{"compound": "BiPtSe", "space_group": "P213", "method": "DFT-PBEsol", "total spin moment [μB/formula unit]": 0.00}
{"compound": "InZrTaN4", "space_group": "Imma", "method": "DFT (r2SCAN)", "magnetic moment per formula unit [μB]": 0.00}
{"compound": "SnO2", "space_group": "Pnma", "method": "DFT (r2SCAN)", "M_tot per f.u. [μB]": 0.00}
{"compound": "WBO4", "space_group": "I4_1/amd", "method": "r2SCAN+U", "total spin moment per formula unit [μB]": 0.00}
{"compound": "Cs5BiTaO3", "space_group": "Cmc2_1", "method": "r2SCAN+rVV10", "magnetic moment [μB per formula unit]": 0.00}
{"compound": "Sr3ZrOsO7", "space_group": "I4mm", "method": "r2SCAN+rVV10", "remark": "another spin order may be lower", "magnetic moment [μB/formula unit]": 1.97}
{"compound": "rutile MnF2", "space_group": "P4_2/mnm", "method": "hybrid DFT (HSE06)", "total magnetization [μB per formula unit]": 0.00}
{"compound": "PtNi2", "space_group": "Cmcm", "method": "MS-B86bl", "net moment [μB/formula unit]": 1.92}